## Ta2Rh5Ge in Pbam, #55
r2SCAN results
imaginary part of the interband dielectric function at 0.5 eV: 31
imaginary part of the interband dielectric function at 0.75 eV: 32
imaginary part of the interband dielectric function at 1 eV: 27
imaginary part of the interband dielectric function at 1.25 eV: 25
imaginary part of the interband dielectric function at 1.5 eV: 24
imaginary part of the interband dielectric function at 2 eV: 23

## InBi2 in I4/mmm
r²SCAN+rVV10 results
imaginary part of the interband dielectric function at 0.5 eV: 42
imaginary part of the interband dielectric function at 0.75 eV: 30
imaginary part of the interband dielectric function at 1 eV: 28
imaginary part of the interband dielectric function at 1.25 eV: 41
imaginary part of the interband dielectric function at 1.5 eV: 32
imaginary part of the interband dielectric function at 2 eV: 28

## Mg7In2Al2 in C2/m, #12
r2SCAN results
imaginary part of the interband dielectric function at 3 eV: 4.9
imaginary part of the interband dielectric function at 5 eV: 1.0

## ScMo2B2 in P4/mbm
r2SCAN results
imaginary part of the interband dielectric function at 0.5 eV: 32
imaginary part of the interband dielectric function at 0.75 eV: 24
imaginary part of the interband dielectric function at 1 eV: 21
imaginary part of the interband dielectric function at 1.25 eV: 17
imaginary part of the interband dielectric function at 1.5 eV: 20
imaginary part of the interband dielectric function at 2 eV: 30

## La2Pd3PtZn4 in P-4m2
r2SCAN results
imaginary part of the interband dielectric function at 0.5 eV: 99
imaginary part of the interband dielectric function at 0.75 eV: 55
imaginary part of the interband dielectric function at 1 eV: 39
imaginary part of the interband dielectric function at 1.25 eV: 26
imaginary part of the interband dielectric function at 1.5 eV: 19
imaginary part of the interband dielectric function at 2 eV: 13

## Sr4Mg3Ag2 in C2/m, #12
r2SCAN results
imaginary part of the interband dielectric function at 0.5 eV: 80
imaginary part of the interband dielectric function at 0.75 eV: 53
imaginary part of the interband dielectric function at 1 eV: 31
imaginary part of the interband dielectric function at 1.25 eV: 20
imaginary part of the interband dielectric function at 1.5 eV: 13
imaginary part of the interband dielectric function at 2 eV: 7.6

## ZrRhGa in Pnma, #62
r2SCAN results
imaginary part of the interband dielectric function at 0.5 eV: 43
imaginary part of the interband dielectric function at 0.75 eV: 36
imaginary part of the interband dielectric function at 1 eV: 37
imaginary part of the interband dielectric function at 1.25 eV: 33
imaginary part of the interband dielectric function at 1.5 eV: 30
imaginary part of the interband dielectric function at 2 eV: 21

## ScPt5Zn4 in P4/mmm, #123
r2SCAN results
imaginary part of the interband dielectric function at 0.5 eV: 52
imaginary part of the interband dielectric function at 0.75 eV: 59
imaginary part of the interband dielectric function at 1 eV: 45
imaginary part of the interband dielectric function at 1.25 eV: 38
imaginary part of the interband dielectric function at 1.5 eV: 27
imaginary part of the interband dielectric function at 2 eV: 16

## MgAgGa in P-62m
r2SCAN results
imaginary part of the interband dielectric function at 0.5 eV: 104
imaginary part of the interband dielectric function at 0.75 eV: 98
imaginary part of the interband dielectric function at 1 eV: 48
imaginary part of the interband dielectric function at 1.25 eV: 26
imaginary part of the interband dielectric function at 1.5 eV: 26
imaginary part of the interband dielectric function at 2 eV: 27

## La2Pd3Al4Si in P-4m2, #115
r2SCAN results
imaginary part of the interband dielectric function at 0.5 eV: 86
imaginary part of the interband dielectric function at 0.75 eV: 54
imaginary part of the interband dielectric function at 1 eV: 31
imaginary part of the interband dielectric function at 1.25 eV: 21
imaginary part of the interband dielectric function at 1.5 eV: 20
imaginary part of the interband dielectric function at 2 eV: 19